Calculated properties

Q: What does PET-OMat-S (machine-learned potential) give for SrRh2 (space group Fd-3m)?
A: The conventional cell volume (Z = 8) is 467.6 Å³.

Task: estimate the DFT (r2SCAN) result for Hf2Ti2O (space group P-3m1).
Answer: unit-cell volume (Z = 1) 82.17 Å³

Q: What does DFT (r2SCAN) give for Cd6SnO8 (space group Fm-3m)?
A: The cell volume (60 atoms) is 822.6 Å³.

Task: estimate the PET-MAD-S 1.6+D3(BJ) (machine-learned potential) result for tungsten(IV) oxide (WO2) (space group P63/mmc).
Answer: cell volume 70.60 Å³, number of atoms in the cell 6 and volume per atom 11.77 Å³

Q: What does SevenNet-l3i5 (machine-learned potential) give for Cr6AlP (space group Pm-3)?
A: The unit cell volume is 92.51 Å³, the number of formula units Z is 1 and the volume per atom is 11.56 Å³.

Task: estimate the SevenNet-0 (machine-learned potential) result for Ca4MgTe5 (space group Immm).
Answer: unit cell volume 633.7 Å³ and number of atoms in the cell 20

Task: estimate the DFT (r2SCAN) result for SrHfPb2O6 (space group F-43m).
Answer: unit cell volume 581.6 Å³ and number of formula units Z 4

Q: What does PET-OMAD-S (machine-learned potential) give for Mg3Ag13 (space group P4mm)?
A: The unit cell volume (16 atoms) is 269.4 Å³.

Task: estimate the PET-OMAD-S (machine-learned potential) result for PtCu3Al8 (space group C222).
Answer: cell volume 356.8 Å³ and number of formula units Z 2

Task: estimate the PBE+SOC result for wurtzite cadmium(II) selenide.
Answer: unit cell volume (Z = 2) 118.9 Å³

Task: estimate the DFT (r2SCAN) result for Y2Cr2C3 (space group C2/m).
Answer: unit cell volume (14 atoms) 188.9 Å³

Q: What does PET-MAD-S 1.6 (machine-learned potential) give for Cs2FI (space group P4/mbm)?
A: The cell volume V (8 atoms) is 327.0 Å³.

Task: estimate the HSE06+D3 result for KNbO3 (space group Pm-3m).
Answer: volume of the unit cell (Z = 1) 61.80 Å³

Q: What does r2SCANh give for trimanganese tellurate (Mn3TeO6) (space group R-3)?
A: The unit-cell volume (hexagonal axes) is 719.4 Å³ and the number of formula units Z is 6.

Task: estimate the r2SCAN+rVV10 result for Al2VSe4 (space group P-3m1).
Answer: unit cell volume (7 atoms) 163.4 Å³

Task: estimate the DFT-PBE result for TmFe2Co4Al6 (space group Immm).
Answer: volume of the conventional unit cell 354.6 Å³ and number of atoms in the cell 26

Q: What does HISS+SOC give for Sr4SeTeS2 (space group Cmmm)?
A: The unit cell volume is 491.8 Å³ and the number of formula units Z is 2.

Q: What does DFT (LDA) give for zinc-blende Si0.5Ge0.5?
A: The unit cell volume is 166.8 Å³ and the number of atoms in the cell is 8.

Task: estimate the DFT (r2SCAN) result for MnAl3 (space group I4/mmm).
Answer: volume of the conventional unit cell (16 atoms) 234.6 Å³ and volume per atom 14.66 Å³

Task: estimate the r2SCAN+rVV10 result for NaReH2Cl8 (space group P-1).
Answer: cell volume 270.6 Å³ and number of atoms in the cell 12

Q: What does PBEsol+D3(BJ) give for Ba5Sb2OS (space group P4/mmm)?
A: The unit cell volume is 307.0 Å³ and the number of atoms in the cell is 9.

Task: estimate the AM05 result for YSc2InN (space group P4/mmm).
Answer: volume of the unit cell (5 atoms) 94.63 Å³

Task: estimate the SevenNet-0 (machine-learned potential) result for Fe2CoNi5 (space group Pmmm).
Answer: volume of the unit cell 88.40 Å³ and number of formula units Z 1

Task: estimate the revPBE0 result for KNO2 (space group Imm2).
Answer: unit cell volume 161.4 Å³, number of atoms in the cell 8 and volume per atom 20.18 Å³

Q: What does PET-OMat-S (machine-learned potential) give for Cu4Zn2Ge2SeS3Te4 (space group Cm)?
A: The volume of the unit cell is 760.2 Å³ and the number of formula units Z is 2.

Q: What does PET-OMAD-S (machine-learned potential) give for ZrPd2Si2 (space group Cmc21)?
A: The volume of the unit cell is 311.2 Å³, the number of atoms in the cell is 20 and the volume per atom is 15.56 Å³.

Task: estimate the DFT (r2SCAN) result for MoAlSi (space group Fdd2).
Answer: conventional cell volume (48 atoms) 680.6 Å³

Task: estimate the r2SCAN+rVV10 result for CsTl2I5 (space group R3).
Answer: unit cell volume (hexagonal axes, Z = 3) 1153 Å³

Task: estimate the PET-OMat-S (machine-learned potential) result for Sn2GeSi (space group C2/m).
Answer: volume of the unit cell 456.6 Å³ and number of formula units Z 4

Task: estimate the hybrid DFT (HSE06) result for Ti2FeCu9 (space group P4/mmm) (remark: doubtful: it relaxed to a cell whose proportions differ from the given one's by over 8%).
Answer: unit cell volume 159.7 Å³ and number of atoms in the cell 12

Task: estimate the DFT-PBE result for LuH2Cl (space group P6/mmm).
Answer: cell volume (4 atoms) 62.19 Å³ and volume per atom 15.55 Å³

Task: estimate the DFT (r2SCAN) result for Ga2Al2BP5 (space group R3m).
Answer: unit cell volume (hexagonal axes) 561.3 Å³ and number of atoms in the cell 30